hexagonal gallium telluride in P6_3/mmc; r2SCAN+rVV10; mean linear thermal expansion (100 K) 8.1 ppm/K; mean linear thermal expansion (200 K) 10.0 ppm/K; mean linear thermal expansion (300 K) 10.5 ppm/K; mean linear thermal expansion (400 K) 10.7 ppm/K; mean linear thermal expansion (500 K) 10.8 ppm/K; mean linear thermal expansion (700 K) 10.8 ppm/K
pyrite-type platinum diphosphide; r²SCAN; mean linear thermal expansion (1000 K) 6.2 ppm/K; mean linear thermal expansion (1300 K) 6.3 ppm/K
Zn3BeTe4 in P-43m; r2SCAN+rVV10; mean linear thermal expansion (1000 K) 9.4 ppm/K; mean linear thermal expansion (1300 K) 9.5 ppm/K
O6Ta2V in P4_2/mnm; r2SCAN+U; mean linear thermal expansion (200 K) 3.1 ppm/K; mean linear thermal expansion (300 K) 4.1 ppm/K; mean linear thermal expansion (400 K) 4.7 ppm/K; mean linear thermal expansion (500 K) 5.0 ppm/K; mean linear thermal expansion (700 K) 5.4 ppm/K; mean linear thermal expansion (1000 K) 5.6 ppm/K
α-zinc metaphosphate; r²SCAN; mean linear thermal expansion (1000 K) 9.2 ppm/K
In3N2Y9 in P-3m1; r²SCAN; mean linear thermal expansion (100 K) 8.2 ppm/K; mean linear thermal expansion (200 K) 10.8 ppm/K; mean linear thermal expansion (300 K) 11.6 ppm/K; mean linear thermal expansion (400 K) 11.9 ppm/K; mean linear thermal expansion (500 K) 12.1 ppm/K; mean linear thermal expansion (700 K) 12.3 ppm/K
Al4Pt13Y6 in Im-3m; r²SCAN; mean linear thermal expansion (1000 K) 9.1 ppm/K; mean linear thermal expansion (1300 K) 9.1 ppm/K
ordered ZnSe0.75S0.25 in P-43m; r²SCAN; mean linear thermal expansion (100 K) 3.8 ppm/K; mean linear thermal expansion (200 K) 7.0 ppm/K; mean linear thermal expansion (300 K) 7.9 ppm/K; mean linear thermal expansion (400 K) 8.3 ppm/K; mean linear thermal expansion (500 K) 8.4 ppm/K; mean linear thermal expansion (700 K) 8.6 ppm/K
Ag2CuS4Sb in I-42m; r²SCAN; mean linear thermal expansion (100 K) 2.9 ppm/K; mean linear thermal expansion (200 K) 6.9 ppm/K; mean linear thermal expansion (300 K) 8.1 ppm/K; mean linear thermal expansion (400 K) 8.6 ppm/K; mean linear thermal expansion (500 K) 8.8 ppm/K; mean linear thermal expansion (700 K) 9.1 ppm/K
B3 beryllium sulfide; r²SCAN; mean linear thermal expansion (100 K) 1.0 ppm/K; mean linear thermal expansion (200 K) 4.2 ppm/K; mean linear thermal expansion (300 K) 6.6 ppm/K; mean linear thermal expansion (400 K) 7.9 ppm/K; mean linear thermal expansion (500 K) 8.6 ppm/K; mean linear thermal expansion (700 K) 9.3 ppm/K
wolframite indium niobate; r²SCAN; mean linear thermal expansion (1000 K) 6.0 ppm/K; mean linear thermal expansion (1300 K) 6.1 ppm/K
tin dioxide in Pbcn; r²SCAN; mean linear thermal expansion (100 K) 1.0 ppm/K; mean linear thermal expansion (200 K) 2.7 ppm/K; mean linear thermal expansion (300 K) 4.0 ppm/K; mean linear thermal expansion (400 K) 4.7 ppm/K; mean linear thermal expansion (500 K) 5.2 ppm/K; mean linear thermal expansion (700 K) 5.6 ppm/K; vs experiment: SnO2 (P42/mnm): linear thermal expansion coefficient = 3.76 10⁻⁶/K (293 to 973 K, mean)
B20 manganese monosilicide; r²SCAN; mean linear thermal expansion (100 K) 3.8 ppm/K; mean linear thermal expansion (200 K) 8.0 ppm/K; mean linear thermal expansion (300 K) 9.4 ppm/K; mean linear thermal expansion (400 K) 10.0 ppm/K; mean linear thermal expansion (500 K) 10.3 ppm/K; mean linear thermal expansion (700 K) 10.5 ppm/K
BMg8Pt4 in Fd-3m; r²SCAN; mean linear thermal expansion (100 K) 6.3 ppm/K; mean linear thermal expansion (200 K) 9.8 ppm/K; mean linear thermal expansion (300 K) 11.0 ppm/K; mean linear thermal expansion (400 K) 11.5 ppm/K; mean linear thermal expansion (500 K) 11.8 ppm/K; mean linear thermal expansion (700 K) 12.0 ppm/K
NZn3Zr3 in Fd-3m; r²SCAN; mean linear thermal expansion (1000 K) 11.9 ppm/K; mean linear thermal expansion (1300 K) 12.2 ppm/K
Co2FeGa in Fm-3m; r²SCAN; mean linear thermal expansion (100 K) 5.5 ppm/K; mean linear thermal expansion (200 K) 9.3 ppm/K; mean linear thermal expansion (300 K) 10.6 ppm/K; mean linear thermal expansion (400 K) 11.1 ppm/K; mean linear thermal expansion (500 K) 11.4 ppm/K; mean linear thermal expansion (700 K) 11.9 ppm/K
CaCuP in P63/mmc; r²SCAN; mean linear thermal expansion (1000 K) 14.4 ppm/K
HoPtSn in P-62m; r²SCAN; mean linear thermal expansion (1000 K) 11.3 ppm/K; mean linear thermal expansion (1300 K) 11.4 ppm/K
L12 Rh3Ti; r²SCAN; mean linear thermal expansion (1000 K) 9.7 ppm/K; mean linear thermal expansion (1300 K) 9.8 ppm/K
FeCo3 in Fm-3m; r²SCAN; mean linear thermal expansion (1000 K) 9.7 ppm/K; mean linear thermal expansion (1300 K) 9.8 ppm/K